Calculated properties

| crystal | space group | method | result |
|---|---|---|---|
| tetragonal MnFe₂PdCo₂ | #99 | DFT-HSE06 | unit cell volume (Z = 1) 78.56 Å³; volume per atom 13.09 Å³ |
| LuIr3Ge2 | P6/mmm | DFT-PBE | unit cell volume 103.3 Å³; number of formula units Z 1 |
| Zr4NO | I41md | DFT-PBEsol | unit cell volume (24 atoms) 375.8 Å³ |
| monoclinic ZrPt₃Si₃Ge | #6 | PET-MAD-S 1.6 (machine-learned potential) | unit cell volume 128.9 Å³; number of atoms in the cell 8 |
| trigonal Hg₃S₂Te | #156 | DFT (LDA) | unit cell volume (Z = 1) 164.8 Å³; volume per atom 27.46 Å³ |
| monoclinic LuAu₃O₆ | #12 | DFT-r2SCAN | unit cell volume 278.0 Å³; number of formula units Z 2 |
| monoclinic CaAsO₂Br | #11 | DFT-r2SCAN | unit cell volume 189.1 Å³; number of formula units Z 2; volume per atom 18.91 Å³ |
| orthorhombic FeCoB₂ | #31 | DFT-PBEsol | unit cell volume 61.09 Å³; number of formula units Z 2 |
| trigonal Ga₃₈As₃₃ | #157 | r²SCAN+rVV10 | unit cell volume (Z = 1) 1612 Å³ |
| Ba2Pt | R-3m | DFT-PBEsol | unit cell volume (hexagonal axes) 383.2 Å³; number of atoms in the cell 9 |
| rhombohedral Rh₄AlSi₃ | #146 | DFT-r2SCAN | unit cell volume (hexagonal axes) 313.9 Å³; number of formula units Z 3 |
| hexagonal Zr₄Al₅B₃ | #187 | PET-OMAD-S (machine-learned potential) | unit cell volume 179.3 Å³; number of atoms in the cell 12 |
| monoclinic TaGaSCl₄ | #5 | r²SCAN+rVV10 | unit cell volume (Z = 2) 357.7 Å³ |
| rhombohedral Sr₃Tm₂S₆ | #167 | DFT-HSE06 | unit cell volume (hexagonal axes) 1635 Å³; number of atoms in the cell 66 |
| monoclinic BaSc₂Se₄ | #10 | DFT-r2SCAN | unit cell volume (7 atoms) 203.8 Å³ |
| orthorhombic CaMgSi (calcium magnesium silicide) | #62 | BEEF-vdW | unit cell volume (Z = 4) 275.6 Å³ |
| trigonal CaAs₂O₆ | #162 | DFT-r2SCAN | unit cell volume 103.6 Å³; number of formula units Z 1; volume per atom 11.51 Å³ |
| HfO | P-62m | LAK | unit cell volume (Z = 3) 76.07 Å³ |
| orthorhombic perovskite SmRhO₃ | - | DFT-r2SCAN | unit cell volume 237.2 Å³; number of atoms in the cell 20 |
| triclinic Ir₈Zn₂₄B | #2 | DFT-r2SCAN | unit cell volume (Z = 1) 448.5 Å³ |
| orthorhombic CdZn₂S₂Se | #44 | PET-OMat-S (machine-learned potential) | unit cell volume (12 atoms) 278.0 Å³ |
| hexagonal CeHBrCl | #187 | r²SCAN+rVV10 | unit cell volume 185.8 Å³; number of atoms in the cell 8 |
| rhombohedral PbPdF₆ | #148 | DFT-PBEsol | unit cell volume (hexagonal axes, 24 atoms) 311.8 Å³ |
| monoclinic Sr₂TmRuO₆ | #14 | DFT-r2SCAN | unit cell volume (Z = 2) 268.0 Å³ |
| rhombohedral HgCdSe₂ | #160 | r²SCAN+rVV10 | unit cell volume (hexagonal axes) 344.3 Å³; number of formula units Z 3 |
| tetragonal Y₃Ru₂In | #123 | HSEsol | unit cell volume 127.0 Å³; number of atoms in the cell 6 |
| monoclinic Ge₂BiSb₃Te₈ | #6 | rev-vdW-DF2 | unit cell volume (14 atoms) 442.2 Å³ |
| monoclinic Cu₂Ga₂STe₃ | #5 | DFT-r2SCAN | unit cell volume (16 atoms) 398.5 Å³ |
| cubic TiSiO₄ (titanium orthosilicate) | #216 | SevenNet-0+D3(BJ) (machine-learned potential) | unit cell volume (Z = 4) 498.0 Å³; volume per atom 20.75 Å³ |
| trigonal CV₂ | #164 | PET-OMat-S (machine-learned potential) | unit cell volume (3 atoms) 32.71 Å³; volume per atom 10.90 Å³ |
| monoclinic RbThBS₄ | #11 | DFT-r2SCAN | unit cell volume (Z = 2) 340.2 Å³ |
| hexagonal NbMoS₄ | #187 | PBE+D3(BJ) | unit cell volume (6 atoms) 107.6 Å³; volume per atom 17.93 Å³ |